DFT results

We ran r²SCAN with HSE06 band edges on P on Si's site in SrSi7P10 [P1] (site 1a at 0.67 0.38 0.17, in the growth that favours it most) (remark: further charges may be stable) and found that its formation energy with the Fermi level at midgap is 0.57 eV.
When HoNi2Ge2 [I4/mmm] is calculated with r²SCAN+rVV10, the G is 56 GPa and the Young's modulus (Y) is 148 GPa.
When CoLaO3 [#15] is calculated with r²SCAN+U shifted to the HSE06 gap, the direct absorption onset at α = 1 μm⁻¹ is 4.06 eV, the calculated absorption onset relative to the band gap is 0.42 eV, the direct absorption onset at α = 10 μm⁻¹ is 4.40 eV, the direct absorption coefficient at 589 nm is 0.00 per μm and the limiting efficiency of a 0.5-micrometre-thick solar cell based on the direct absorption spectrum is 0.0 %.
We ran r²SCAN on Mo3V13 [#38] and found that its bandwidth of hyperbolic dispersion is 0.00 eV and its ⟨ε_2^inter⟩ (800–2500 nm) is 30.
We ran MACE-MPA-0 (machine-learned potential) on Sn2ZnMgO6 [#146] and found that its volume per atom is 11.8 Å3/atom.
We ran LDA on GaKO2 [#194] and found that its lowest q = 0 optical phonon frequency ν_opt (minus sign if imaginary) is 73.09 cm^-1.
When Nb4Ca4O11N [#6] (no spin) is calculated with r²SCAN, the volume per atom is 12.2 Å3/atom.
When TaNb3As4Se4 [C2] is calculated with r²SCAN+SOC, the E_f is -0.69 eV atom⁻¹.
When GaCrMg14 [#187] is calculated with r²SCAN, the density of electronic states g(E) within roughly 0.4 eV on either side of the Fermi level is 0.341 states/eV per atom, the spin polarisation in the vicinity of the Fermi level is -6.18 % and the maximum local spin moment is 4.026 μ_B.
We ran optB88-vdW on δ-TaN [Fm-3m] and found that its lattice parameter along the a axis is 4.419 Å. Measurements on it find a = 4.336 Å (δ, fcc).
We ran r²SCAN on AgIn3Sn [Fmmm] and found that its unscreened Drude plasma energy is 6.45 eV, its lowest unscreened intraband plasma energy over electric-field directions is 5.18 eV, its lowest bulk plasmon energy is 11.04 eV, its localized surface plasmon resonance quality factor −ε_1/ε_2 at 633 nm is 1.9, its solar-weighted absorptance of an optically thick sample is 15 % and its T_vis of a 10 nm film is 17 %.
We ran r²SCAN on Ni2MnMgC [#123] and found that its CIELAB lightness L* is 78, its CIELAB a* is 1, its CIELAB b* is 3 and its CIELAB chroma C* is 3.
We ran HSE on C11H10N4O3 [#2] and found that its calculated E_g (direct) is 3.78 eV and its calculated E_g (with SOC) is 3.77 eV.
We ran r²SCAN on Pt2ZnAl [P4/mmm] and found that its bulk modulus B is 198 GPa.
When Ni2PdSi4 [#166] is calculated with r²SCAN, the density of electronic states g(E) within roughly 0.2 eV on either side of the Fermi level is 0.252 states/eV per atom.
We ran r²SCAN on Ca2PdAu [P4/mmm] and found that its bandwidth of hyperbolic dispersion is 0.00 eV and its ⟨ε_2^inter⟩ (800–2500 nm) is 27.